Calculated properties

With GGA-PBE, we obtain for trigonal C3Nb2Zr in P-3m1, trigonal a density of states within about 0.2 eV of the Fermi energy of 0.312 states/eV per atom.
With r²SCAN, we obtain for LiCuS in P63/mmc (remark: without LO-TO splitting) a top zone-centre optical mode of 362 1/cm.